{"formula": "Hf4Fe3Rh", "sg": "Pmmm, orthorhombic", "xc": "r2SCAN", "net spin moment [μ_B/atom]": 0.0}
{"formula": "MnGa2Al6", "sg": "P-62m, hexagonal", "xc": "r2SCAN", "net spin moment [μ_B/atom]": 0.3}
{"formula": "Sc3Cu2Ga", "sg": "P4/mmm, tetragonal", "xc": "r2SCAN", "net spin moment [μ_B/atom]": 0.0}
{"formula": "NbVO4", "sg": "I41md, tetragonal", "xc": "r2SCAN", "net spin moment [μ_B/atom]": 0.3}
{"formula": "Hf3TiPt4Sn4", "sg": "P-43m", "xc": "r2SCAN", "net spin moment [μ_B/atom]": 0.0}
{"formula": "Mn13Si3", "sg": "P4mm, tetragonal", "xc": "r2SCAN", "net spin moment [μ_B/atom]": 0.0}
{"formula": "Zr3Re2OsSi2B", "sg": "Amm2", "xc": "r2SCAN", "net spin moment [μ_B/atom]": 0.0}
{"formula": "Cu2Au2TiO4", "sg": "P-1, triclinic", "xc": "r2SCAN+U", "remark": "the magnetic order is undecided", "net spin moment [μ_B/atom]": 0.0}
{"formula": "colquiriite-type LiCaVF6", "xc": "HSE06", "remark": "the magnetic order is undecided", "net spin moment [μ_B/atom]": 0.2}
{"formula": "Fr2PuF6", "sg": "P-3m1", "xc": "r2SCAN", "net spin moment [μ_B/atom]": 0.4}
{"formula": "FePt4", "sg": "I4/m, tetragonal", "xc": "BLYP", "net spin moment [μ_B/atom]": 0.8}
{"formula": "CoNiFeCu", "sg": "Pmm2, orthorhombic", "case": "under biaxial strain of +1.5% in the (001) plane", "xc": "r2SCAN", "net spin moment [μ_B/atom]": 1.3}
{"formula": "MnAsO2At", "sg": "P21/m", "xc": "r2SCAN", "net spin moment [μ_B/atom]": 0.0}
{"formula": "NaGeSi5", "sg": "Pnma", "xc": "r2SCAN", "net spin moment [μ_B/atom]": 0.0}
{"formula": "SrFe3O(PO4)3", "sg": "P21/m, monoclinic", "xc": "r2SCAN+U", "net spin moment [μ_B/atom]": 0.2}
{"formula": "garnet-type Co3Al2Si3O12", "xc": "AM05", "remark": "in its own antiferromagnetic order", "net spin moment [μ_B/atom]": 0.0}
{"formula": "Rb2TlGaO4", "sg": "I-4, tetragonal", "xc": "r2SCAN", "net spin moment [μ_B/atom]": 0.0}
{"formula": "KFe(SO4)2·H2O", "sg": "P21/m, monoclinic", "xc": "r2SCAN+U", "net spin moment [μ_B/atom]": 0.0}
{"formula": "MnRh4ZnGa2", "sg": "P4/mmm, tetragonal", "xc": "r2SCAN", "net spin moment [μ_B/atom]": 0.0}
{"formula": "Ti3O4", "sg": "P21/c, monoclinic", "xc": "r2SCAN+U", "net spin moment [μ_B/atom]": 0.0}
{"formula": "SbS", "sg": "P-3m1", "xc": "r2SCAN+rVV10", "net spin moment [μ_B/atom]": 0.0}
{"formula": "LiZn3", "sg": "Pnma, orthorhombic", "xc": "r2SCAN", "net spin moment [μ_B/atom]": 0.0}
{"formula": "CuRuF6", "sg": "P-1, triclinic", "xc": "r2SCAN+U", "net spin moment [μ_B/atom]": 0.4}
{"formula": "LaCoNiH6", "sg": "P-6m2, hexagonal", "xc": "r2SCAN", "net spin moment [μ_B/atom]": 0.1}
{"formula": "barite-type barium selenate", "xc": "r2SCAN", "net spin moment [μ_B/atom]": 0.0}
{"formula": "trivanadium silicide", "sg": "Fm-3m, cubic", "xc": "r2SCAN", "net spin moment [μ_B/atom]": 0.0}
{"formula": "PrCuAs2", "sg": "P4/nmm", "xc": "r2SCAN+rVV10", "remark": "4f moments left out", "net spin moment [μ_B/atom]": 0.0}
{"formula": "RbMnSnBr5", "sg": "C2/c, monoclinic", "xc": "r2SCAN+U+rVV10", "net spin moment [μ_B/atom]": 0.0}
{"formula": "CoPd2O6", "sg": "P-31m, trigonal", "xc": "r2SCAN+U+rVV10", "net spin moment [μ_B/atom]": 0.0}
{"formula": "CoPd3Ni4", "sg": "I4/mmm, tetragonal", "xc": "rVV10", "net spin moment [μ_B/atom]": 0.7}
{"formula": "TeO2", "sg": "P21/c", "xc": "r2SCAN+rVV10", "net spin moment [μ_B/atom]": 0.0}
{"formula": "Hf2Zr4Ti", "sg": "C2/m", "xc": "r2SCAN", "net spin moment [μ_B/atom]": 0.0}